We ran r²SCAN and r²SCAN+rVV10 on demicheleite-(Br) (BiSBr) and found that its electronic contribution to the dielectric constant is 7.50, its ionic permittivity is 27.9, its index of refraction (n) is 2.74, its optical birefringence is 0.476, its R (below Eg) is 0.216 and its optical polarizability is 13.4 Å³ per formula unit.